Simulation summary

compound	symmetry	theory	result
ZrMoNi₂Ge₄ (zirconium molybdenum nickel germanide)	#99	BEEF-vdW	unit cell volume 124.2 Å³; number of atoms in the cell 8
Ta5Cu3	P4/mmm	DFT (r2SCAN)	unit cell volume 125.7 Å³; number of formula units Z 1
Mg₂HfTiN₄ (magnesium hafnium titanium nitride)	#10	DFT (r2SCAN)	unit cell volume 84.11 Å³; number of formula units Z 1; volume per atom 10.51 Å³
ordered HgAl₁.₅In₀.₅Te₄	#5	DFT-PBEsol	unit cell volume 908.2 Å³; number of atoms in the cell 28; volume per atom 32.44 Å³
InTaF₆ (indium tantalum fluoride)	#206	DFT (r2SCAN)	unit cell volume (Z = 8) 1129 Å³
L12 Ni₃Fe	#221	DFT-PBE	unit cell volume (4 atoms) 44.41 Å³
ordered Mg₀.₅Zn₀.₅GeO₃	#8	rigid-ion Morse (force field)	unit cell volume (20 atoms) 218.8 Å³
CoMnFeO₄ (cobalt manganese iron oxide)	#91	r²SCAN+U	unit cell volume 302.4 Å³; number of formula units Z 4; volume per atom 10.80 Å³
TiMo₃ intermetallic	#225	PET-OMAD-S (machine-learned potential)	unit cell volume (16 atoms) 243.3 Å³
BaAuGe (barium gold germanide)	#187	optB86b-vdW+U	unit cell volume (3 atoms) 83.76 Å³
Ni₂Sn intermetallic	#227	DFT (LDA)	unit cell volume 317.7 Å³; number of formula units Z 8
HfZr7C4N	R3m	DFT (r2SCAN)	unit cell volume (hexagonal axes) 613.3 Å³; number of atoms in the cell 39
In₂AlAsSb₂	#8	DFT-PBEsol	unit cell volume 365.8 Å³; number of formula units Z 2
HfVTa₄Si₄ (hafnium vanadium tantalum silicide)	#83	MACE-MPA-0 (machine-learned potential)	unit cell volume (Z = 1) 154.2 Å³
CdTe	P6422	r²SCAN+rVV10	unit cell volume (6 atoms) 185.3 Å³; volume per atom 30.88 Å³
ordered CdAl₀.₅In₁.₅Se₄	#166	hybrid DFT (HSE06)	unit cell volume (hexagonal axes) 1079 Å³; number of atoms in the cell 42
MnFe2Hf3Sb6	P-31m	hybrid DFT (HSE06)	unit cell volume 249.3 Å³; number of formula units Z 1
La₂Ni₆Zn₁₁ intermetallic	#155	DFT (r2SCAN)	unit cell volume (hexagonal axes) 844.2 Å³; number of atoms in the cell 57
AgSO₄	#15	DFT (r2SCAN)	unit cell volume (Z = 4) 337.2 Å³
CoNiIn	P3m1	DFT-PBEsol	unit cell volume (Z = 2) 79.62 Å³
Na₃YBr₆ (sodium yttrium bromide)	#225	MACE-MPA-0 (machine-learned potential)	unit cell volume 1446 Å³; number of atoms in the cell 40
AgAsSe₂	#148	r²SCAN+rVV10	unit cell volume (hexagonal axes) 1719 Å³; number of atoms in the cell 72; volume per atom 23.87 Å³
chalcopyrite AgGaSe2	I-42d	DFT-PBEsol	unit cell volume (16 atoms) 388.6 Å³
TaPd₆Al intermetallic	#123	MACE-MPA-0 (machine-learned potential)	unit cell volume 122.2 Å³; number of formula units Z 1; volume per atom 15.28 Å³
In2AlP3	P-3m1	vdW-DF3-opt2	unit cell volume 116.0 Å³; number of formula units Z 1
LaZn₂GaAl intermetallic	#44	DFT (r2SCAN)	unit cell volume (10 atoms) 196.3 Å³
NdNiAl₄ intermetallic	#63	DFT (r2SCAN)	unit cell volume (24 atoms) 426.0 Å³
Pd₈Ge₃Si	#25	DFT-PBEsol	unit cell volume 173.3 Å³; number of formula units Z 1; volume per atom 14.45 Å³
SnO (tin oxide)	#31	rVV10	unit cell volume (4 atoms) 78.81 Å³
TaMoC₂ (tantalum molybdenum carbide)	#164	DFT-PBE	unit cell volume 44.65 Å³; number of atoms in the cell 4
SrSiO₃	#221	rigid-ion Morse (force field)	unit cell volume (Z = 1) 52.28 Å³
β-Cu₂P₂O₇	#12	DFT-PBEsol	unit cell volume (22 atoms) 245.1 Å³; volume per atom 11.14 Å³